1. CsCuC$_{2}$ [#123]: HISS+SOC atomic volume 28.5 Å³ per atom
2. PbMg$_{15}$Te$_{16}$ [#115], H interstitial defect: the study of a defect (r2SCAN, against HSE06's band edges) ΔE$_{f}$ of the defect at midgap under optimal growth conditions for its formation 1.18 eV
3. ScCrO$_{4}$ [#70]: r2SCAN+U net spin moment 0.17 μ_B/atom
4. BaIn2Te4 [I4/m]: r2SCAN+rVV10 VBM-referenced center of mass of the occupied Te 5s partial DOS -10.21 eV, Te 5p orbital occupancy per atom 4.6, VBM-referenced center of mass of the occupied Te 5p partial DOS -1.64 eV
5. LaMn$_{3}$Si$_{2}$ [#12]: r2SCAN EFG tensor eigenvalue V$_{zz}$ for La -1.38 ×10²¹ V/m², lanthanum electric field gradient (EFG) asymmetry parameter 0.45, La quadrupolar coupling constant C$_{Q}$ (absolute value) 6.87 MHz, highest ν$_{NQR}$(La) 1.44 MHz
6. Fe$_{2}$V$_{2}$O$_{7}$ [#43]: r2SCAN+U shear modulus of elasticity 26 GPa, Young modulus 69 GPa
7. Ag$_{2}$PbSnCl$_{6}$ [#146], Zn replacing Ag (site 2 of 2), with 25% zinc: HSE06 calculated max. energy gap near E$_{F}$ 3.482 eV, calculated ε(lowest unoccupied) − ε(highest occupied) 0.000 eV
8. RbMgTiBr$_{6}$ [#15]: HSE06 largest absolute integrated magnetization in any Ti atomic sphere 0.87 μB
9. CaIrGa$_{2}$Al$_{2}$ [#51]: r2SCAN DOS at E$_{F}$ 0.21 per eV per atom
10. FeCuSi [#194]: rev-vdW-DF2 (remark: not the ground state) atomic volume 11.4 Å³ per atom
11. C12H12Br2CdN2O2 [P-1]: r2SCAN+rVV10 elastic modulus c$_{24}$ 11.3 GPa, elastic modulus c$_{25}$ -7.2 GPa, elastic modulus c$_{26}$ -4.7 GPa, elastic modulus c$_{34}$ 3.1 GPa, elastic modulus c$_{35}$ -9.1 GPa, elastic modulus c$_{36}$ 0.5 GPa
12. CaTiO$_{3}$ [#148]: r2SCAN density ρ 3.731 g/cc, average distance from each atom to its closest neighbor 1.960 Å, lattice parameter a 5.285 Å, c 15.01 Å, average Ti-site bond length (6 nearest neighbors) 1.990 Å; vs measured: CaTiO3 (perovskite, Pnma): density 4 g/cm³ (specific gravity)
13. C$_{2}$H$_{5}$F$_{6}$N$_{2}$As [#14]: r2SCAN+D4 (remark: without LO-TO splitting) highest Γ-point phonon frequency 3443 cm^-1
14. SnGeSe2 [P213]: r2SCANh net spin moment 0.00 μ_B/atom
15. C$_{11}$H$_{17}$N$_{3}$O$_{3}$ [#7]: r2SCAN+rVV10 shear modulus of elasticity 6.4 GPa, Young modulus 16.9 GPa, ν 0.31, density ρ 1.47 g/cc, inverse volume compressibility 14.0 GPa, A^U 1.9
16. Mn$_{3}$Fe$_{2}$Si$_{3}$ [#193]: r2SCAN net spin moment 1.61 μ_B/atom